Compound, Space group, Method, Result
TiHfTaSe6, #156, rVV10, unit cell volume (Z = 1) 212.9 Å³
NaTlS, #156, MACE-MPA-0 (machine-learned potential), unit cell volume 86.01 Å³; number of atoms in the cell 3
SrPb2Bi2, #63, r2SCAN+rVV10, unit cell volume 650.2 Å³; number of formula units Z 4
(B2P3H12)(BF4), #1, r2SCAN+rVV10, unit cell volume (22 atoms) 239.4 Å³; volume per atom 10.88 Å³